Within r2SCAN meta-GGA, hexagonal Ta$_5$Si$_3$N in P6$_3$/mcm is found to have a volume of the conventional unit cell (18 atoms) of 257.6 Å³.
Ta3Si in I4/mmm was studied in DFT (PBEsol), where its volume of the conventional unit cell (Z = 2) equals 132.5 Å³ and its volume per atom equals 16.57 Å³.
rhombohedral Li$_2$CaAg$_2$P$_2$ in R$\bar{3}$m was studied in DFT (PBEsol), where its volume of the conventional unit cell (hexagonal axes, Z = 3) equals 353.8 Å³.
tetragonal Zr$_2$GeSiS$_2$ in P$\bar{4}$m2 was studied in PET-OMat-S (machine-learned potential), where its volume of the conventional unit cell (6 atoms) equals 105.0 Å³.
monoclinic Sn$_4$S$_7$Se in Cm was studied in DFT-LDA, where its volume of the conventional unit cell equals 524.6 Å³, its number of formula units Z equals 2 and its volume per atom equals 21.86 Å³.
Within r2SCAN-L, trigonal AuAgCl$_6$ in P312 is found to have a volume of the conventional unit cell of 188.3 Å³ and a number of atoms in the cell of 8.
Within r2SCAN meta-GGA, orthorhombic SrMgF$_4$ (strontium magnesium fluoride) in Cmc2$_1$ is found to have a volume of the conventional unit cell of 317.3 Å³ and a number of atoms in the cell of 24.
Within DFT (PBE), MgCu2-type lanthanum dialuminide is found to have a volume of the conventional unit cell (Z = 8) of 540.3 Å³ and a volume per atom of 22.51 Å³.
Within MACE-MPA-0 (machine-learned potential), orthorhombic Pd$_4$Ag in Immm is found to have a volume of the conventional unit cell (Z = 2) of 159.9 Å³.
Within PET-MAD-S 1.6 (machine-learned potential), Rh2Pt7 in P-31m is found to have a volume of the conventional unit cell (9 atoms) of 135.3 Å³.
Within r2SCAN meta-GGA, rhombohedral SnZrI$_6$ in R$\bar{3}$ is found to have a volume of the conventional unit cell (hexagonal axes, Z = 3) of 987.3 Å³ and a volume per atom of 41.14 Å³.
Mg2Lu in P63/mmc was studied in MACE-MPA-0 (machine-learned potential), where its volume of the conventional unit cell equals 152.2 Å³ and its number of formula units Z equals 2.